DFT results

TaW4 (I4/m)
functional: RPBE
remark: −1.35 eV on another face
ΔE_OH* (RPBE): -1.043 eV

TiCuSn(0001) slab (P6_3mc)
functional: RPBE
ΔE_OH* (RPBE): -1.75 eV
adsorption energy of atomic chlorine at the GGA-RPBE level: -2.38 eV
RPBE adsorption energy difference ΔE_Cl − ΔE_OH: -0.631 eV